Computed values

Q: What does r2SCAN+rVV10 give for Ta₂S (P4/nmm)?
A: The cell volume V is 101.4 Å³ and the number of atoms in the cell is 6.

Q: What does r2SCAN give for Cs₃AuF₇ (P4/mbm)?
A: The cell volume V (22 atoms) is 460.2 Å³.

Q: What does PBEsol give for Si₄C₃Ge (Pm)?
A: The cell volume V (Z = 1) is 99.83 Å³.

Q: What does MACE-MPA-0 (machine-learned potential) give for Ta4Pb4SeS7 (Cm)?
A: The cell volume V (32 atoms) is 725.8 Å³ and the volume per atom is 22.68 Å³.

Task: estimate the r2SCAN result for cubic GeTe (Fm-3m).
Answer: cell volume V 213.1 Å³ and number of formula units Z 4

Task: estimate the PBEsol result for Tl6WO12 (R-3).
Answer: cell volume V (hexagonal axes) 776.4 Å³, number of formula units Z 3 and volume per atom 13.62 Å³

Q: What does r2SCAN give for Rh₄Cu (R3̄m)?
A: The cell volume V (hexagonal axes) is 200.5 Å³ and the number of formula units Z is 3.

Q: What does r2SCAN give for Ca₂Al₃ (Fdd2)?
A: The cell volume V (Z = 8) is 978.8 Å³ and the volume per atom is 24.47 Å³.

Q: What does PET-OMat-S (machine-learned potential) give for FeV₂InN (P4/mmm)?
A: The cell volume V is 63.43 Å³ and the number of formula units Z is 1.

Task: estimate the PBEsol result for GdPt3Ge (P4mm).
Answer: cell volume V (Z = 1) 91.95 Å³ and volume per atom 18.39 Å³

Task: estimate the r2SCAN result for CrFe₁₁Si₄ (R3̄m).
Answer: cell volume V (hexagonal axes, 48 atoms) 532.8 Å³

Q: What does PET-OMAD-S (machine-learned potential) give for Cd₂SnGeAs₄ (I4̄)?
A: The cell volume V is 423.8 Å³, the number of atoms in the cell is 16 and the volume per atom is 26.49 Å³.

Task: estimate the rev-vdW-DF2 result for GeBiSbSe₄ (R3m).
Answer: cell volume V (hexagonal axes, Z = 3) 559.5 Å³

Q: What does r2SCAN+rVV10 give for arsenic dioxide (Pnma)?
A: The cell volume V (24 atoms) is 321.6 Å³.

Task: estimate the r2SCAN+U+rVV10 result for Rb₃Mo₂Br₉ (R3m).
Answer: cell volume V (hexagonal axes) 1339 Å³ and number of formula units Z 3

Task: estimate the r2SCAN result for Sc₂AgZn₃ (Pmm2).
Answer: cell volume V 106.0 Å³ and number of formula units Z 1